Computed values

## cubic GaN doped with magnesium to a concentration of 10^15.2 cm⁻³ and annealed at 800 °C after growth at 850 °C, anion share 1 and a hydrogen pressure of 10^−2 bar
Our DFT code (r2SCAN) results
remark: hydrogen from H2 or its compound with the anion, whichever gives it the lower chemical potential
position of the Fermi level at 300 K: 0.285 eV
acceptor energy level: 0.127 eV

## cubic-phase GaN with a cubic AlN content of 20% and 10^16.5 magnesium dopant atoms per cm³ (growth at 1200 °C, anion share 1)
Our DFT code (r2SCAN) results
position of the Fermi level at 300 K: 0.222 eV

## GeO₂ doped to 10^15.1 cm⁻³ with gallium, grown at 950 °C in 10^0 bar of hydrogen with the anion chemical potential a fraction 1 of the way from the anion-poor to the anion-rich limit, and subsequently annealed at 950 °C
Our DFT code (r2SCAN) results
remark: hydrogen from H2 or its compound with the anion, whichever gives it the lower chemical potential
position of the Fermi level at 300 K: 0.269 eV
acceptor energy level: 0.112 eV
supersaturation in energy terms: -2.18 eV

## ZnO doped to 10^15 cm⁻³ with silver, grown at 500 °C in 10^−1 bar of hydrogen with the anion chemical potential a fraction 1 of the way from the anion-poor to the anion-rich limit, and subsequently annealed at 500 °C
VASP (PBEsol with hybrid band edges) results
remark: hydrogen from H2 or its compound with the anion, whichever gives it the lower chemical potential
position of the Fermi level at 300 K: 1.70 eV
acceptor energy level: 1.80 eV
log10 of the compensating charge concentration in cm⁻³: 12.76
log10 concentration at the solubility limit (at./cm³): 14.12
supersaturation in energy terms: 0.137 eV

## GaN with 15% AlN, doped with 10^15.3 cm⁻³ Sr, grown at 1250 °C with anion share 0.6 and 10^−2 bar of hydrogen, annealed at 800 °C
Our DFT code (r2SCAN) results
remark: hydrogen from H2 or its compound with the anion, whichever gives it the lower chemical potential
position of the Fermi level at 300 K: 0.512 eV
acceptor energy level: 0.608 eV